Computed values

CsRbNa2Cl4 [P2/m, #10] by r2SCAN+rVV10 → conventional cell volume (8 atoms) 231.9 Å³
TaMoC2 [P-6m2, #187] by DFT-r2SCAN → unit-cell volume (Z = 1) 43.72 Å³